Simulation summary

DFT (r2SCAN) predicts that Sr₅Ag (space group C2/m) has a quadrupole asymmetry parameter for silver of 0.04.

DFT (r2SCAN) predicts that CaAg₄In₂Ga (space group R3̄m) has a quadrupole asymmetry parameter for gallium of 0.00, a magnitude of the Ga quadrupole coupling constant of 4.15 MHz and a maximum gallium nuclear quadrupole resonance (NQR) frequency of 2.07 MHz.

r²SCAN+rVV10 predicts that Ag₂MgInSe₄ (space group I4̄) has a quadrupole asymmetry parameter for selenium of 0.75.

r²SCAN+U+rVV10 gives K₄MnCl₆ (potassium hexachloromanganate(II)) (space group Im3̄m) a quadrupole asymmetry parameter for chlorine of 0.00, a magnitude of the Cl quadrupole coupling constant of 6.85 MHz and a maximum chlorine nuclear quadrupole resonance (NQR) frequency of 3.43 MHz.

DFT (r2SCAN) gives KLiBe2As2 (space group P-3m1) a quadrupole asymmetry parameter for beryllium of 0.00, a magnitude of the Be quadrupole coupling constant of 1.18 MHz, a maximum beryllium nuclear quadrupole resonance (NQR) frequency of 0.589 MHz, a principal EFG component Vzz at the As site of 3.96 ×10²¹ V/m², a quadrupole asymmetry parameter for arsenic of 0.00 and a magnitude of the As quadrupole coupling constant of 29.8 MHz.

DFT (r2SCAN) gives Na₃PaF₈ (sodium octafluoroprotactinate(V)) (space group Pm3̄m) a quadrupole asymmetry parameter for fluorine of 0.00.

DFT (r2SCAN) gives InHf4N2S (space group P-6m2) a quadrupole asymmetry parameter for sulfur of 0.00, a magnitude of the S quadrupole coupling constant of 8.87 MHz and a maximum sulfur nuclear quadrupole resonance (NQR) frequency of 4.43 MHz.

r²SCAN+rVV10 gives ordered InAs₀.₂₅P₀.₇₅ (space group P4̄3m) a quadrupole asymmetry parameter for phosphorus of 0.00.

DFT (r2SCAN) predicts that ScIr₄B (space group P6/mmm) has a quadrupole asymmetry parameter for boron of 0.00.

DFT (r2SCAN) gives the 99Ru Mössbauer parameters of FeRu (space group P4/mmm) a quadrupole asymmetry parameter for ruthenium of 0.00.

DFT (r2SCAN) gives BaLa₂Ru (space group R3̄m) a quadrupole asymmetry parameter for barium of 0.00 and a quadrupole asymmetry parameter for lanthanum of 0.00.

r²SCAN+rVV10 gives Li2ThSb2 (space group P-3m1) a quadrupole asymmetry parameter for antimony of 0.00, a magnitude of the Sb quadrupole coupling constant of 15.3 MHz and a maximum antimony nuclear quadrupole resonance (NQR) frequency of 4.59 MHz.